Calculated properties

Q: What does r²SCAN give for Rh2Fe3 (I4/mmm)?
A: The cell volume is 131.0 Å³, the number of atoms in the cell is 10 and the volume per atom is 13.10 Å³.

Task: estimate the r²SCAN result for LuFe4Al8 (I4/mmm).
Answer: cell volume 373.4 Å³ and number of atoms in the cell 26

Task: estimate the revPBE result for MnPS3 (C2/m) (remark: it relaxed far from the starting structure).
Answer: cell volume 588.0 Å³ and number of atoms in the cell 20

Q: What does r²SCAN give for La2Ru3Si5 (P4/mnc)?
A: The cell volume is 693.6 Å³ and the number of atoms in the cell is 40.